{"compound": "amorphous Ge–Sb–Se (40 at.% Ge, 29 at.% Sb and 31 at.% Se)", "method": "r2SCAN+rVV10", "remark": "a learned potential made the glass", "vibrational entropy at 300 K [k_B per atom]": 4.96, "zero-point energy [meV/atom]": 25.1}
{"compound": "FeGa2Al6", "space_group": "P-62m", "method": "r2SCAN, harmonic", "ratio of the lowest phonon gap's upper edge to its lower (1 if there is no gap) by r2SCAN": 1, "zero-point energy by r2SCAN [meV per atom]": 39.6, "vibrational entropy at 298 K by r2SCAN [J/(mol K)]": 252.0}
{"compound": "tetragonal BaZnBiAs", "space_group": "I4/mmm", "method": "r2SCAN+rVV10", "energy above hull [meV/atom]": 41, "cohesive energy [eV/atom]": 3.17, "states at Fermi level [per eV per atom]": 0.12, "unenhanced Sommerfeld coefficient [mJ/(mol K²)]": 1.08, "density [g/cm³]": 7.19, "formation energy with spin-orbit coupling [eV/atom]": -0.796}
{"compound": "Sm3(BO3)S3", "space_group": "P-1", "method": "r²SCAN", "isochoric heat capacity (50 K) [J/(mol K)]": 46, "isochoric heat capacity (100 K) [J/(mol K)]": 109, "isochoric heat capacity (200 K) [J/(mol K)]": 171, "isochoric heat capacity (298 K) [J/(mol K)]": 198, "isochoric heat capacity (600 K) [J/(mol K)]": 229, "isochoric heat capacity (1000 K) [J/(mol K)]": 241}
{"compound": "monoclinic Co2NiCu", "space_group": "P21/m", "system": "-1.5% uniaxial strain parallel to [100]", "method": "PBEsol+DMFT", "electronic heat capacity coefficient γ [mJ/(mol K²)]": 73.60}
{"compound": "SrLaPdPt", "space_group": "Amm2", "method": "r²SCAN", "energy above hull [meV/atom]": 18, "cohesive energy [eV/atom]": 4.80, "states at Fermi level [per eV per atom]": 0.56, "unenhanced Sommerfeld coefficient [mJ/(mol K²)]": 5.32, "density [g/cm³]": 8.40, "formation energy with spin-orbit coupling [eV/atom]": -0.895}
{"compound": "orthorhombic Zn2MoO5", "space_group": "P212121", "method": "PET-MAD, harmonic, at constant volume, on a structure that the potential relaxed and DFT didn't", "harmonic heat capacity at 298 K by a learned potential [J/(mol K)]": 152.8}
{"compound": "Ga2SSe2", "space_group": "Imm2", "method": "PBEsol", "lowest optical phonon at the zone centre (negative if imaginary) [cm⁻¹]": 79.25, "mean electronic relative permittivity": 7.501, "mean linear thermal expansion coefficient at 300 K [10⁻⁶/K]": 9.758, "mean Grüneisen parameter at 300 K": 0.560, "heat capacity at constant pressure at 300 K [J/(mol K)]": 116.35, "entropy at 298.15 K [J/(mol K)]": 172.25}
{"compound": "ZrNi2Ge2", "space_group": "P4/nmm", "method": "r²SCAN", "energy above hull [meV/atom]": 59, "cohesive energy [eV/atom]": 5.12, "states at Fermi level [per eV per atom]": 0.40, "unenhanced Sommerfeld coefficient [mJ/(mol K²)]": 4.65, "density [g/cm³]": 8.06}
{"compound": "CsAgF3", "space_group": "I4/mcm", "method": "r²SCAN", "isochoric heat capacity (50 K) [J/(mol K)]": 43.0, "isochoric heat capacity (100 K) [J/(mol K)]": 79.0, "isochoric heat capacity (200 K) [J/(mol K)]": 106.5, "isochoric heat capacity (298 K) [J/(mol K)]": 115.5, "isochoric heat capacity (600 K) [J/(mol K)]": 122.0, "isochoric heat capacity (1000 K) [J/(mol K)]": 124.0}
{"compound": "cubic CaCu3Sn4O12", "space_group": "Im-3", "method": "harmonic phonons (r2SCAN+U, with PBEsol+U's Born charges)", "vibrational entropy at 298 K by r2SCAN+U [J/(mol K)]": 392, "harmonic heat capacity at 298 K by r2SCAN+U [J/(mol K)]": 384, "lowest phonon among the waves that double the cell (negative if imaginary) by r2SCAN+U [cm⁻¹]": 83, "ratio of the lowest phonon gap's upper edge to its lower (1 if there is no gap) by r2SCAN+U": 1.06, "highest phonon at Γ without the LO shift by r2SCAN+U [cm⁻¹]": 696, "most imaginary phonon (negative, or 0 if there is none) by r2SCAN+U [cm⁻¹]": 0}
{"compound": "triclinic iron(II) hydrazinium sulfate (Fe(N2H5)2(SO4)2)", "space_group": "P-1", "method": "r2SCAN+U+rVV10", "vibrational entropy (50 K) [J/(mol K)]": 22, "vibrational entropy (100 K) [J/(mol K)]": 80, "vibrational entropy (200 K) [J/(mol K)]": 198, "vibrational entropy (298 K) [J/(mol K)]": 298, "vibrational entropy (600 K) [J/(mol K)]": 538, "vibrational entropy (1000 K) [J/(mol K)]": 770}
{"compound": "monoclinic La3Cu4Au2", "space_group": "C2/m", "method": "r²SCAN", "energy above hull [meV/atom]": 17, "cohesive energy [eV/atom]": 4.27, "states at Fermi level [per eV per atom]": 0.62, "unenhanced Sommerfeld coefficient [mJ/(mol K²)]": 13.14, "density [g/cm³]": 8.95, "formation energy with spin-orbit coupling [eV/atom]": -0.480}
{"compound": "tetragonal NiAgGa4", "space_group": "P4/mmm", "system": "-3% uniaxial strain parallel to [001]", "method": "PBEsol+DMFT", "electronic heat capacity coefficient γ [mJ/(mol K²)]": 4.932}
{"compound": "rhombohedral Rb4PbBr6", "space_group": "R-3c", "method": "r2SCAN+rVV10", "isochoric heat capacity (50 K) [J/(mol K)]": 190, "isochoric heat capacity (100 K) [J/(mol K)]": 248, "isochoric heat capacity (200 K) [J/(mol K)]": 267, "isochoric heat capacity (298 K) [J/(mol K)]": 271, "isochoric heat capacity (600 K) [J/(mol K)]": 274, "isochoric heat capacity (1000 K) [J/(mol K)]": 274}
{"compound": "Lu2Si2O7", "space_group": "C2/m", "method": "r²SCAN", "vibrational entropy (50 K) [J/(mol K)]": 14, "vibrational entropy (100 K) [J/(mol K)]": 51, "vibrational entropy (200 K) [J/(mol K)]": 126, "vibrational entropy (298 K) [J/(mol K)]": 192, "vibrational entropy (600 K) [J/(mol K)]": 345, "vibrational entropy (1000 K) [J/(mol K)]": 474}
{"compound": "α-manganese arsenide (MnAs)", "space_group": "P63/mmc", "expt.": "standard entropy 77.1 J/(mol K) (298.15 K)", "method": "r²SCAN", "vibrational entropy (50 K) [J/(mol K)]": 5.8, "vibrational entropy (100 K) [J/(mol K)]": 21.6, "vibrational entropy (200 K) [J/(mol K)]": 48.6, "vibrational entropy (298 K) [J/(mol K)]": 67.0, "vibrational entropy (600 K) [J/(mol K)]": 100.8, "vibrational entropy (1000 K) [J/(mol K)]": 126.0}
{"compound": "Ru3PtNi2", "space_group": "P3m1", "method": "PBEsol+DMFT", "electronic heat capacity coefficient γ [mJ/(mol K²)]": 31.680}
{"compound": "monoclinic HfAu5", "space_group": "C2/m", "method": "r²SCAN", "energy above hull [meV/atom]": 64, "cohesive energy [eV/atom]": 4.21, "states at Fermi level [per eV per atom]": 0.41, "unenhanced Sommerfeld coefficient [mJ/(mol K²)]": 5.82, "density [g/cm³]": 17.84, "formation energy with spin-orbit coupling [eV/atom]": -0.311}
{"compound": "monoclinic CrGeS3", "space_group": "P21/m", "method": "r2SCAN+rVV10", "isochoric heat capacity (50 K) [J/(mol K)]": 20.5, "isochoric heat capacity (100 K) [J/(mol K)]": 57.5, "isochoric heat capacity (200 K) [J/(mol K)]": 98.0, "isochoric heat capacity (298 K) [J/(mol K)]": 111.5, "isochoric heat capacity (600 K) [J/(mol K)]": 121.0, "isochoric heat capacity (1000 K) [J/(mol K)]": 123.5}
{"compound": "cubic Ti2Ir6B", "space_group": "Fm-3m", "method": "PBEsol+DMFT", "electronic heat capacity coefficient γ [mJ/(mol K²)]": 7.560}
{"compound": "orthorhombic lutetium chromite (LuCrO3)", "space_group": "Pnma", "method": "r2SCAN+U", "isochoric heat capacity (50 K) [J/(mol K)]": 13.5, "isochoric heat capacity (100 K) [J/(mol K)]": 35.0, "isochoric heat capacity (200 K) [J/(mol K)]": 73.0, "isochoric heat capacity (298 K) [J/(mol K)]": 94.0, "isochoric heat capacity (600 K) [J/(mol K)]": 115.5, "isochoric heat capacity (1000 K) [J/(mol K)]": 121.0}
{"compound": "triclinic TmWO4Cl", "space_group": "P-1", "method": "r²SCAN", "vibrational entropy (50 K) [J/(mol K)]": 18.9, "vibrational entropy (100 K) [J/(mol K)]": 57.4, "vibrational entropy (200 K) [J/(mol K)]": 125.3, "vibrational entropy (298 K) [J/(mol K)]": 176.4, "vibrational entropy (600 K) [J/(mol K)]": 281.4, "vibrational entropy (1000 K) [J/(mol K)]": 366.1}
{"compound": "amorphous Si0.455C0.545:H (23 at.% H, mass density 2.383 g cm⁻³)", "method": "r2SCAN+rVV10", "remark": "a learned potential made the glass", "vibrational entropy at 300 K [k_B per atom]": 1.050, "zero-point energy [meV/atom]": 145}